DFT results

Calculations on holes in La3CuSiSe7 (space group P63) with HSE06 with spin–orbit coupling yield an absolute Seebeck coefficient S(T = 300 K) at doping level N = 1e+18 cm⁻³ of 499 μV/K, an absolute Seebeck coefficient S(T = 300 K) at doping level N = 1e+19 cm⁻³ of 306 μV/K, an absolute Seebeck coefficient S(T = 300 K) at doping level N = 1e+20 cm⁻³ of 149 μV/K and an absolute Seebeck coefficient S(T = 300 K) at doping level N = 1e+21 cm⁻³ of 36 μV/K. With r2SCAN+U, we obtain for Cu2Mg(PO4)2 (space group #5) a mean Bader effective charge Q_B of Cu of 1.32 e, a mean Bader effective charge Q_B of Mg of 1.78 e, a mean Bader effective charge Q_B of P of 3.87 e and a mean Bader effective charge Q_B of O of -1.52 e. Calculations on LiLuSiO4 (space group Pnma) with DFT-r2SCAN yield an energy above the convex hull of 0.0 meV per atom, an E_coh per atom of 6.38 eV atom⁻¹ and a mass density of 5.62 g/cc. Calculations on electrons in BiMgO3 (space group #14) with r2SCAN with spin–orbit coupling yield an absolute Seebeck coefficient S(T = 900 K) at doping level N = 1e+18 cm⁻³ of -746 μV/K, an absolute Seebeck coefficient S(T = 900 K) at doping level N = 1e+19 cm⁻³ of -549 μV/K, an absolute Seebeck coefficient S(T = 900 K) at doping level N = 1e+20 cm⁻³ of -355 μV/K and an absolute Seebeck coefficient S(T = 900 K) at doping level N = 1e+21 cm⁻³ of -183 μV/K. Calculations on Cs2Pu2Cl7 (space group #65) with DFT-HSE06 yield a computed E_g (one spin channel) of 6.11 eV. Calculations on Cs2K3IrO6 (space group #12) with DFT-r2SCAN yield an electron effective mass along b of 12 m_e, an electron effective mass m_e* at 12° from c of 13 m_e and an electron effective mass at 12° from the normal to the bc plane of 40 m_e. With r2SCAN+rVV10, we obtain for the (010) surface of Sr3Se2S (space group Immm) (ending in Sr3Se2S over Sr3Se2S) a shift of the outer Sr atoms toward the vacuum, relative to the slab midplane of -0.07 angstrom, a shift of the outer Se atoms toward the vacuum, relative to the slab midplane of 0.05 angstrom and a shift of the outer S atoms toward the vacuum, relative to the slab midplane of -0.07 angstrom. Calculations on HfFeSb (space group #62) with DFT-r2SCAN yield an E_f of -0.3 eV atom⁻¹. Calculations on Ca4Al2N (space group #141) with DFT-r2SCAN yield an orbital-resolved DOS at E_F for Ca 3d (eV⁻¹ per Ca atom) of 0.20, an orbital-resolved DOS at E_F for Al 3p (eV⁻¹ per Al atom) of 0.47 and an orbital-resolved DOS at E_F for N 2p (eV⁻¹ per N atom) of 0.022. Calculations on SnS (space group #2) with r2SCAN+rVV10 yield an energy above the convex hull of 17 meV per atom, an E_coh per atom of 3.78 eV atom⁻¹, a mass density of 5.05 g/cc and an energy of formation including the spin-orbit interaction of -0.494 eV atom⁻¹. In the lab, SnS (Pnma) shows a cohesive energy of 682 kJ/mol, or 3.53 eV per atom (heats of formation) and a formation enthalpy of -100 kJ/mol (298 K). In the lab, SnS (orthorhombic, Pnma) shows a density of 5.08 g/cm³. Calculations on VF4 (space group C2/m) with r2SCAN+U+rVV10 yield an average spin moment per V atom including induced moments of 1 μ_B. Calculations on BaCuV2O7 (space group Pnma) with r2SCAN+U yield a V–O nearest-neighbor distance of 1.61 angstrom, a Cu–O nearest-neighbor distance of 1.96 angstrom and a Ba–O nearest-neighbor distance of 2.77 angstrom. Calculations on the LaAlO3 (10−10)/Fe (110) interface with r2SCAN+rVV10 yield an interfacial distance of 1.32 angstrom. With DFT-HSE06, we obtain for Na2InScS4 (space group #164) a lowest zone-center optical phonon frequency (negative if imaginary) of 37.97 cm^-1. With DFT-r2SCAN, we obtain for CsNa2LiH4 (space group #63) a DOS effective mass m_d* of the conduction band of 2.5 m_e, a CB effective density of states at 300 K of 9.7e+19 per cm³, an energy difference between the first and second conduction bands of 0.33 eV, an effective mass of holes of 1.8 m_e, a density of states effective mass of holes of 2.2 m_e and a N_V (300 K) of 8.2e+19 per cm³. Calculations on B vacancy in Ba2Ca(BO3)2 (space group C2/m) (in the growth that favours it most) with r2SCAN with HSE06 band edges (remark: further charges may be stable) yield a defect formation energy ΔH_D,q (q = +2, E_F = E_V) of 0.25 eV, a defect formation energy ΔH_D,q (q = +1, E_F = E_V) of 0.82 eV, a defect formation energy ΔH_D,q (q = 0, E_F = E_V) of 2.98 eV, a defect formation energy ΔH_D,q (q = -1, E_F = E_V) of 5.12 eV, a defect formation energy ΔH_D,q (q = -2, E_F = E_V) of 8.02 eV and a defect formation energy ΔH_D,q (q = -3, E_F = E_V) of 10.90 eV. With DFT-r2SCAN, we obtain for a Mg_Ti center in TiCoNi2Al4 (space group #123) (substituted fraction x = 1/4) an electronic density of states near the Fermi level (within about 0.4 eV) of 0.498 states/eV per atom. With DFT-r2SCAN, we obtain for CrMn6P4 (space group #187) a bare conduction-electron plasma energy E_p of 2.38 eV, a minimum principal-axis bare plasma energy ħω_p,min of 2.31 eV, a ħω of the lowest plasmon of 21.15 eV, a solar energy absorption of an opaque layer of 47 %, a luminous transmittance T_lum for a 10 nm thin film of 23 % and a spectral extent of optical hyperbolicity of 0.00 eV. Calculations on PtPdSe3S (space group #2) (ordered, space group P-1, 42% unlike pairs) with DFT (LDA) yield an electronic density of states near the Fermi level (within about 0.4 eV) of 0.223 states/eV per atom. Calculations on BaSrNb2O6 (space group #225) (under an applied pressure of 10 GPa) with AM05 yield a lowest zone-center optical phonon frequency (negative if imaginary) of 76.83 cm^-1. Calculations on Na2Ge3P3 (space group C2/m) (at 300 K) with DFT-r2SCAN yield a heat-carrier mean free path (median) of 15 nm, a median group velocity of heat-carrying phonons of 2.3 km/s and a thermal-conductivity-weighted median phonon lifetime of 6.0 ps. Calculations on CuMn3O8 (space group #166) with r2SCAN+U+rVV10 yield an E_exf per unit area of 22.3 meV Å⁻², an E_exf per atom of 53 meV per atom, a N(E_F) of the monolayer of 0.15 per eV per atom and a VB–CB overlap (monolayer) of 0.07 eV. Calculations on Li2Pd (space group #191) with HSE06 with spin–orbit coupling yield an intrinsic carrier density at 300 K of 9.4e+21 per cm³, an intrinsic carrier density at 600 K of 9.4e+21 per cm³ and an intrinsic carrier density at 900 K of 9.4e+21 per cm³. Calculations on GaSiO3 (space group #162) (shear strain of +0.75% between the [1-100] and [0001] directions) with HSE12 yield a computed direct band gap of 5.870 eV.